When K<sub>2</sub>Hf<sub>4</sub>Zr<sub>2</sub>C<sub>3</sub>O<sub>6</sub> (space group #12) is calculated with r²SCAN, the B<sub>0</sub> is 116 GPa.
We ran r2SCAN+rVV10 on La<sub>4</sub>BiTeS<sub>2</sub> (space group #74) and found that its DOS at E<sub>F</sub> is 0.50 per eV per atom.
When Ge<sub>7</sub>Si<sub>5</sub>C<sub>2</sub> (space group #160) is calculated with SevenNet-l3i5 (machine-learned potential), the B<sub>0</sub> is 83 GPa.
When the (001) surface plane of CaIrIn<sub>4</sub> (space group #51) (Ca termination above 2 In) is calculated with r²SCAN, the work function is 3.45 eV.
When LaNi<sub>2</sub>SnSb (space group #129) is calculated with r²SCAN, the dip position in the reflection spectrum is 420 nm and the reflectivity at the dip is 38 %.
When Gd<sub>3</sub>Mg<sub>3</sub>CuGa<sub>2</sub> (space group #189) is calculated with r²SCAN, the electric field gradient V<sub>zz</sub> at Gd is -10.3 ×10²¹ V/m², the Gd-site field-gradient asymmetry parameter is 0.95, the size of the Gd NMR quadrupolar coupling C<sub>Q</sub> is 317 MHz, the highest pure quadrupole resonance frequency of gadolinium is 181 MHz, the electric field gradient V<sub>zz</sub> at Mg is -0.05 ×10²¹ V/m² and the Mg-site field-gradient asymmetry parameter is 0.28.
We ran GGA-PBEsol on Rb<sub>3</sub>KO<sub>2</sub> (space group #115) and found that its lowest optical-branch frequency at the BZ center (negative for an imaginary mode) is 25.73 cm^-1, its one-third of the trace of the high-frequency dielectric tensor is 3.497 and its n<sub>∞</sub> (orientational average) is 1.870.
When Hf<sub>2</sub>NbSe<sub>2</sub>Te<sub>4</sub> (space group #156) (+1.5% axial strain in the [11-20] direction) is calculated with HSE06+D3(BJ), the cell volume per atom is 25.3 Å³ per atom.
We ran r²SCAN on Si and Sn on each other's sites in Rb2SnSi3O9 (space group P63/m) (charge: 0) and found that its energy cost of swapping two nearby atoms is 2.79 eV.
We ran r²SCAN on NaIn<sub>3</sub>P<sub>2</sub>S<sub>2</sub> (space group #115) and found that its E<sub>f</sub> is -0.71 eV per atom.
When Pt3Rh2CuAl6 (space group Cmmm) is calculated with AM05 (remark: doubtful: it includes the strain energy of another functional's geometry), the E<sub>f</sub> is -0.88 eV per atom.
We ran r2SCAN+SOC on CoNiRh<sub>2</sub> (space group #119) and found that its spin magnetization is 1.13 T.
We ran r2SCAN with HSE06 band edges on a Se-for-As substitution (SeAs) in BaMg<sub>5</sub>As<sub>4</sub> (space group #164) (2d (1/3, 2/3, z) with z = 0.85) and found that its charge-state transition level (+/0) referenced to the VBM is 1.37 eV and its charge-state transition level (+/0) under the CBM is 0.02 eV.
We ran MACE-MPA-0+D3(BJ) (machine-learned potential) on Ga<sub>4</sub>Se<sub>3</sub>S (space group #8) and found that its cell volume per atom is 23.9 Å³ per atom.
We ran rVV10 on C12H16CdN2O8 (space group C2/m) (at 6 GPa) and found that its calculated min. direct gap is 3.030 eV.
We ran r²SCAN on Sr<sub>3</sub>Ta<sub>4</sub>O<sub>12</sub>F<sub>2</sub> (space group #166) and found that its second-order elastic constant C<sub>11</sub> is 283 GPa, its second-order elastic constant C<sub>12</sub> is 73.1 GPa, its second-order elastic constant C<sub>13</sub> is 76.4 GPa, its second-order elastic constant C<sub>33</sub> is 289 GPa, its second-order elastic constant C<sub>44</sub> is 90.7 GPa and its second-order elastic constant C<sub>14</sub> is 16.3 GPa.